Simulation summary

Task: estimate the r2SCAN + SOC result for orthorhombic WAlB (tungsten aluminium boride) (space group Cmcm) (remark: The undoped crystal's own electrons and holes change the coefficient by 10 μV/K or more up to 10²¹ per cm³ at 300 K, up to 10²¹ at 600 K and up to 10²¹ at 900 K, and the second set's often at heavier doping and lower temperature too. Those values, of which some even have their sign reversed, hang on the overlap, and on giving electrons and holes the same relaxation time. r2SCAN can close a real gap. HSE06 gives these bands no gap).
Answer: undoped carriers of each sign (300 K) 1.4e+21 per cm³, undoped carriers of each sign (600 K) 1.5e+21 per cm³ and undoped carriers of each sign (900 K) 1.7e+21 per cm³

Q: What does HSE06 + SOC give for tetragonal AgCd₂AlO₄ (space group I-42m)?
A: The undoped carriers of each sign (900 K) is 3.5e+16 per cm³.

Task: estimate the r2SCAN + SOC result for monoclinic RbAg₃S₂ (space group C2/m) (remark: The undoped crystal's own electrons and holes change the coefficient by 10 μV/K or more up to 10¹⁸ per cm³ at 600 K and up to 10¹⁹ at 900 K, and the second set's often at heavier doping and lower temperature too. Those values, of which some even have their sign reversed, hang on the gap, and on giving electrons and holes the same relaxation time. r2SCAN usually makes a gap too narrow. HSE06 gives these bands a gap of 1.15 eV).
Answer: undoped carriers of each sign (300 K) 1.9e+14 per cm³, undoped carriers of each sign (600 K) 1.7e+17 per cm³ and undoped carriers of each sign (900 K) 2.2e+18 per cm³

Q: What does r2SCAN + SOC give for YAg3Te3 (space group R-3)?
A: The undoped carriers of each sign (600 K) is 5.3e+14 per cm³ and the undoped carriers of each sign (900 K) is 6.7e+16 per cm³.

Task: estimate the r2SCAN + SOC result for chalcopyrite cadmium germanium diphosphide (space group I-42d).
Answer: undoped carriers of each sign (900 K) 1.1e+16 per cm³

Q: What does r2SCAN + SOC give for orthorhombic lanthanum rhodium oxide (remark: The undoped crystal's own electrons and holes change the coefficient by 10 μV/K or more up to 10¹⁸ per cm³ at 600 K and up to 10¹⁹ at 900 K, and the second set's often at heavier doping and lower temperature too. Those values, of which some even have their sign reversed, hang on the gap, and on giving electrons and holes the same relaxation time. r2SCAN usually makes a gap too narrow. HSE06 gives these bands a gap of 2.12 eV)?
A: The undoped carriers of each sign (600 K) is 1.7e+17 per cm³ and the undoped carriers of each sign (900 K) is 5.3e+18 per cm³.

Task: estimate the HSE06 + SOC result for monoclinic arsenic(III) selenide.
Answer: undoped carriers of each sign (900 K) 1.4e+15 per cm³

Task: estimate the HSE06 + SOC result for SrAg2Se2 (space group P-3m1).
Answer: undoped carriers of each sign (900 K) 4.5e+15 per cm³

Task: estimate the r2SCAN + SOC result for orthorhombic Rh₂Se₃ (space group Pbcn) (remark: The undoped crystal's own electrons and holes change the coefficient by 10 μV/K or more up to 10²⁰ per cm³ at 300 K, up to 10²⁰ at 600 K and up to 10²¹ at 900 K, and the second set's often at heavier doping and lower temperature too. Those values, of which some even have their sign reversed, hang on the overlap, and on giving electrons and holes the same relaxation time. r2SCAN can close a real gap. HSE06 gives these bands a gap of 0.20 eV).
Answer: undoped carriers of each sign (300 K) 7.1e+19 per cm³, undoped carriers of each sign (600 K) 1.6e+20 per cm³ and undoped carriers of each sign (900 K) 2.9e+20 per cm³

Task: estimate the r2SCAN + SOC result for rhombohedral TlLuTe₂ (space group R-3m) (remark: The undoped crystal's own electrons and holes change the coefficient by 10 μV/K or more up to 10¹⁸ per cm³ at 900 K, and the second set's often at heavier doping and lower temperature too. Those values hang on the gap, and on giving electrons and holes the same relaxation time. r2SCAN usually makes a gap too narrow. HSE06 gives these bands a gap of 0.79 eV).
Answer: undoped carriers of each sign (600 K) 1e+17 per cm³ and undoped carriers of each sign (900 K) 1.4e+18 per cm³

Task: estimate the r2SCAN + SOC result for orthorhombic K₂NaGaAs₂ (space group Ibam).
Answer: undoped carriers of each sign (900 K) 2.9e+16 per cm³

Task: estimate the HSE06 + SOC result for cubic Y₃Au₃Sb₄ (space group I-43d).
Answer: undoped carriers of each sign (600 K) 2.5e+16 per cm³ and undoped carriers of each sign (900 K) 8.5e+17 per cm³

Q: What does HSE06 + SOC give for monoclinic HfTi₂Pd₄As₄ (space group Pm)?
A: The undoped carriers of each sign (300 K) is 1.8e+20 per cm³, the undoped carriers of each sign (600 K) is 2.4e+20 per cm³ and the undoped carriers of each sign (900 K) is 3.4e+20 per cm³.